Calculations on N3Ti2Zr (P-3m1) with GGA-PBEsol yield a cell volume V of 60.76 Å³ and a number of formula units Z of 1.

Calculations on Mg2SSe (Pmn21) with PET-OMat-S (machine-learned potential) yield a cell volume of 199.7 Å³, a number of formula units Z of 2 and a volume per atom of 24.96 Å³.

Calculations on yttrium disilicide (P6/mmm) with PET-MAD-S 1.6 (machine-learned potential) yield a unit cell volume of 57.55 Å³ and a number of formula units Z of 1.

With r²SCAN, we obtain for Al3Pt2Si (Pn-3m) a cell volume V of 199.9 Å³ and a number of formula units Z of 2.

Calculations on LiPdTe (P4/nmm) with r2SCAN+rVV10 yield a volume of the unit cell (Z = 2) of 114.6 Å³.

With DFT-LDA, we obtain for AlGa4In2P7 (Imm2) a unit-cell volume (Z = 2) of 592.3 Å³ and a volume per atom of 21.15 Å³.

Calculations on Ca3PCl3 (Pm-3m) with SCAN yield a volume of the unit cell (Z = 1) of 182.0 Å³.

Calculations on Al2CoFeHf2Pt2 (P-4m2) with r²SCAN yield a conventional cell volume (8 atoms) of 122.6 Å³.

Calculations on Cl6CsRbTc2 (Fm-3m) with HSE yield a volume of the conventional unit cell of 1172 Å³ and a number of formula units Z of 4.

With r²SCAN, we obtain for Ca2LiOSb (P4/mmm) a unit cell volume (5 atoms) of 99.42 Å³.

With GGA-PBEsol, we obtain for NbPd3Zn2 (P4/mmm) a conventional cell volume (Z = 1) of 86.32 Å³ and a volume per atom of 14.39 Å³.

Calculations on Zn7Sb (P-6m2) with r²SCAN yield a volume of the unit cell of 136.1 Å³, a number of atoms in the cell of 8 and a volume per atom of 17.02 Å³.